First-principles data

formula, symmetry, theory, remark, result
Nb2Hf2C2PN, I4/mmm, PET-OMat-S (machine-learned potential), -, cell volume 211.0 Å³; number of formula units Z 2
BiTeSe4, P2/m, r²SCAN+rVV10, -, unit-cell volume (Z = 1) 165.8 Å³
L12 Cu3Pt, -, EAM (force field), -, unit-cell volume (4 atoms) 47.19 Å³
Al2BP3, I-4m2, PET-OMAD-S (machine-learned potential), -, unit cell volume 206.6 Å³; number of atoms in the cell 12; volume per atom 17.21 Å³
G-phase Al12Mn, -, OFR2, -, unit cell volume 406.0 Å³; number of atoms in the cell 26; volume per atom 15.62 Å³
ordered IrPdGe0.5Si0.5, P3m1, MACE-MPA-0 (machine-learned potential), -, conventional cell volume 91.15 Å³; number of atoms in the cell 6; volume per atom 15.19 Å³
ordered Cs0.25Li0.75TaS3, Im-3, N12, -, conventional cell volume (40 atoms) 766.5 Å³
TcF4, Fdd2, r2SCAN meta-GGA, -, cell volume V (40 atoms) 533.6 Å³; volume per atom 13.34 Å³
SnW4Ta4Ti, R3m, r2SCAN meta-GGA, -, "unit-cell volume (hexagonal axes, 30 atoms) 513.6 Å³"
W3NbSe8, Pmm2, GFN1-xTB (tight binding), -, unit cell volume 221.6 Å³; number of formula units Z 1
VTa3O8, C222, GGA-PBEsol, doubtful, cell volume V (24 atoms) 272.8 Å³
tetragonal NaTaO3, P4/mbm, MACE-MPA-0 (machine-learned potential), -, unit cell volume (Z = 2) 123.0 Å³
LiRbTeO4, I-4, PET-OMat-S+D3(BJ) (machine-learned potential), -, unit cell volume 258.7 Å³; number of atoms in the cell 14
PbGeAs2, I-42d, PET-OMat-S (machine-learned potential), doubtful: it relaxed to a cell whose proportions differ from the given one's by over 8%, unit cell volume (Z = 4) 446.2 Å³; volume per atom 27.89 Å³
TmHO, Pnma, rev-vdW-DF2, -, volume of the unit cell (Z = 4) 141.6 Å³
Al3Sc5, P4/mmm, MACE-MPA-0 (machine-learned potential), -, conventional cell volume 167.6 Å³; number of formula units Z 1